{"compound": "Au5CaY4", "space_group": "No. 123", "method": "r²SCAN", "formation energy relative to the convex hull [meV/atom]": 37, "E_coh [eV per atom]": 4.47, "DOS at the Fermi level [per eV per atom]": 0.55, "bare Sommerfeld coefficient [mJ/(mol K²)]": 12.8, "ρ_calc [g/cc]": 9.88, "DFT+SOC formation energy [eV per atom]": -0.927}
{"compound": "CrLa2O2Se2", "space_group": "No. 2", "method": "r²SCAN", "S_vib at 50 K [J/(mol K)]": 26.6, "S_vib at 100 K [J/(mol K)]": 79.1, "S_vib at 200 K [J/(mol K)]": 163.8, "S_vib at 298 K [J/(mol K)]": 223.3, "S_vib at 600 K [J/(mol K)]": 338.1, "S_vib at 1000 K [J/(mol K)]": 425.6}